First-principles data

Formula & Symmetry & Theory & Calculated VBM–CBM gap [eV] \\
\hline
Zr2WN3 & Immm & revTPSS & 0.00 \\
C2H4N3O4PZn & Pca21 & r2SCAN+rVV10 & 5.69 \\
Mg2Rh3 & C2/m, #12 & DFT (r2SCAN) & 0.00 \\
Sr2BiFeO6 & P2_1/c, #14 & hybrid DFT (HSE06) & 1.94 \\